First-principles data

Calculations on Cd2Zn2S3Se (P3m1) with PET-OMat-S (machine-learned potential) yield a cell volume of 192.1 Å³, a number of formula units Z of 1 and a volume per atom of 24.01 Å³.

With DFT-PBEsol, we obtain for Sr2ZrTiO6 (I4/m) a cell volume (20 atoms) of 254.4 Å³.

With DFT (LDA), we obtain for perovskite neodymium scandate a cell volume (Z = 4) of 248.2 Å³ and a volume per atom of 12.41 Å³.

Calculations on C10H10N4O8U (P-1) with r2SCAN+rVV10 yield a cell volume (66 atoms) of 688.4 Å³.

With PET-OMAD-S (machine-learned potential), we obtain for In2BP3 (I-4m2) a cell volume of 240.2 Å³ and a number of atoms in the cell of 12.

With PET-OMat-S (machine-learned potential), we obtain for In3PAsSb (C222) a cell volume (Z = 4) of 737.4 Å³ and a volume per atom of 30.72 Å³.

Calculations on Dy4GaSbS9 (Aea2) with r2SCAN+D3 yield a cell volume (120 atoms) of 2579 Å³.

Calculations on Ti4ReSe8 (C2/m) with DFT-PBEsol yield a cell volume (Z = 2) of 503.3 Å³.

With MS-B86bl, we obtain for VTaMoIr (F-43m) a cell volume (Z = 4) of 241.0 Å³.

With DFT-PBEsol, we obtain for PdSe (P63/mmc) a cell volume (4 atoms) of 71.42 Å³.

Calculations on SnGe2SiTe8 (P-4) with MACE-MPA-0+D3(BJ) (machine-learned potential) yield a cell volume of 392.6 Å³ and a number of formula units Z of 1.

Calculations on Nb6MoRu (I4/mmm) with DFT-r2SCAN yield a cell volume (16 atoms) of 272.7 Å³.

Calculations on ZnRhF6 (R-3) with DFT-r2SCAN yield a cell volume (hexagonal axes) of 292.0 Å³ and a number of formula units Z of 3.

With DFT-r2SCAN, we obtain for millerite (nickel(II) sulfide) a cell volume (hexagonal axes) of 244.9 Å³ and a number of formula units Z of 9.

With DFT-PBE, we obtain for Sc2TaSbN4 (P-6m2) a cell volume (8 atoms) of 95.74 Å³.

Calculations on ScPd (Pm-3m) with MACE-MPA-0 (machine-learned potential) yield a cell volume (2 atoms) of 36.40 Å³.

Calculations on Ta10Te5Se14 (R3) with r2SCAN+rVV10 yield a cell volume (hexagonal axes, 174 atoms) of 4004 Å³.

Calculations on MgZn6O7 (R3m) with DFT-PBEsol yield a cell volume (hexagonal axes, 42 atoms) of 494.8 Å³.

Calculations on Hf4PbGeAs6 (I-42m) with MACE-MPA-0 (machine-learned potential) yield a cell volume (24 atoms) of 470.5 Å³.

With SevenNet-0 (machine-learned potential), we obtain for AuBe5-type HfNi5 a cell volume of 296.4 Å³ and a number of atoms in the cell of 24.

With DFT-r2SCAN, we obtain for MgIrPtIn (F-43m) a cell volume (16 atoms) of 258.1 Å³.

With DFT (LDA), we obtain for CdSnZnO3 (P4mm) a cell volume of 175.1 Å³, a number of atoms in the cell of 12 and a volume per atom of 14.59 Å³.

Calculations on KLiCdO2 (C2/m) with SevenNet-0 (machine-learned potential) yield a cell volume (Z = 4) of 323.0 Å³.

With r2SCAN+D3(BJ), we obtain for InGa4N2As3 (R3m) a cell volume (hexagonal axes, Z = 3) of 559.9 Å³.

Calculations on molybdenum sulfide selenide (P-3m1) with optB86b-vdW yield a cell volume of 115.3 Å³ and a number of atoms in the cell of 6.

Calculations on MgSnS2 (P3m1) with SCAN yield a cell volume (4 atoms) of 98.73 Å³ and a volume per atom of 24.68 Å³.

Calculations on WAs2 (C2/m) with PET-MAD-S 1.6 (machine-learned potential) yield a cell volume (12 atoms) of 205.7 Å³.

With optB86b-vdW, we obtain for PbO (Pmn21) a cell volume of 75.88 Å³ and a number of formula units Z of 2.

Calculations on Sc3Ga5 (Pnma) with DFT-r2SCAN yield a cell volume of 577.0 Å³ and a number of atoms in the cell of 32.

With DFT-PBEsol, we obtain for RbTlIn2Cl4 (P2/m) a cell volume of 257.1 Å³ and a number of atoms in the cell of 8.

With DFT-r2SCAN, we obtain for Li2SiSO6 (R3) a cell volume (hexagonal axes, Z = 3) of 250.0 Å³ and a volume per atom of 8.335 Å³.

With DFT-r2SCAN, we obtain for ThMgGe2 (I4/mmm) a cell volume of 364.3 Å³ and a number of formula units Z of 4.